First-principles data

We ran r2SCAN+rVV10 on V$_{2}$NaHSe$_{2}$ in P4/mmm and found that its energy above competing phases is 25 meV/atom.
When Mn$_{2}$Co$_{2}$OS$_{3}$ in C2 is calculated with r2SCAN, the energy above competing phases is 63 meV/atom.
When CdNiF5 in C2/c is calculated with r2SCAN+U, the energy above competing phases is 13 meV/atom.
When SnSr$_{2}$Se$_{3}$ in Imm2 is calculated with r2SCAN+rVV10, the energy above competing phases is 34 meV/atom.
We ran PBE on Li10Be2O7 in P-1 and found that its energy above competing phases is 34 meV/atom.
When ThN$_{2}$H$_{2}$ in P2$_{1}$/c is calculated with r2SCAN+rVV10, the energy above competing phases is -43 meV/atom.
When (As4S4)(NH3)2 in C2 is calculated with r2SCAN+D4, the energy above competing phases is 28 meV/atom.
We ran r2SCAN on VNa$_{5}$O$_{4}$F$_{2}$ in P2$_{1}$ and found that its energy above competing phases is 37 meV/atom.
We ran r2SCAN on Rb2LiPS4 in C2/c and found that its energy above competing phases is -34 meV/atom.
When BeCaO$_{2}$ in P3$_{1}$21 is calculated with r2SCAN, the energy above competing phases is 33 meV/atom.
When GaAg$_{4}$NaO$_{4}$ in C222$_{1}$ is calculated with r2SCAN, the energy above competing phases is 23 meV/atom.
When spinel Al$_{2}$CdO$_{4}$ in Fd-3m is calculated with r2SCAN, the energy above competing phases is 28 meV/atom.
When BeFe$_{4}$P in I422 is calculated with r2SCAN, the energy above competing phases is -6 meV/atom and the states at Fermi level is 0.42 per eV per atom.
We ran r2SCAN on NaBa2BiH2 in Pnma and found that its energy above competing phases is 106 meV/atom.
When SnSr$_{3}$Te$_{4}$ in Fmm2 is calculated with r2SCAN+rVV10, the energy above competing phases is 21 meV/atom.
When NiZr$_{2}$As in P2$_{1}$/m is calculated with r2SCAN, the energy above competing phases is -15 meV/atom.